formula	space group	method	remark	result
SmSCl	Pmmn	r2SCAN+rVV10	4f moments left out	magnetic moment 0.00 μB per formula unit
Sb4SiTe7	P-3m1, No. 164	optB86b-vdW	-	net magnetic moment per f.u. 0.00 μ_B
Ni2AgAu	P2/m, No. 10	DFT (r2SCAN)	another spin order may be lower	net magnetic moment 1.40 μB per formula unit
SiI2Br	C2/m, No. 12	r2SCAN+rVV10	-	magnetic moment 0.00 μB per formula unit
Cu2BeI4	I-42m, No. 121	r2SCAN+rVV10	-	total magnetic moment 0.00 μB/formula unit
Cu5HgV2O12	Pnn2, No. 34	DFT (r2SCAN)	the magnetic order is undecided	total spin moment 0.00 μB/formula unit
zinc manganese oxide (ZnMn2O4)	I41/amd, No. 141	optB86b-vdW	in its own antiferromagnetic order	magnetic moment per formula unit 0.00 μB
Lu2GeO5	C2/c, No. 15	DFT (r2SCAN)	-	net magnetic moment 0.00 μB per formula unit
La2NiAuN	P4/mmm, No. 123	DFT (r2SCAN)	-	total spin moment per formula unit 0.8 μB
MgAl2SiN4	Pc, No. 7	hybrid DFT (HSE06)	-	total spin moment 0.00 μB per formula unit
NaLi2Cu3Te3	Imm2, No. 44	hybrid DFT (HSE06)	-	magnetic moment 0.00 μB/formula unit
MnFePd2	I-4m2	DFT-PBE	another spin order may be lower	magnetic moment per formula unit 0.64 μB
Cs2HgSn	C2	DFT (r2SCAN)	-	magnetic moment 0.00 μB per formula unit
V3S5Se	P3m1, No. 156	optPBE-vdW	another spin order may be lower	net moment per formula unit 2.61 μB
Ta2MoPd9	P4/mmm	MVS	another spin order may be lower	net moment 4.18 μB/formula unit
Cs2SrMnBr6	P-3m1, No. 164	hybrid DFT (HSE06)	other calculations of this phase find no net moment	magnetic moment 5.0 μB per formula unit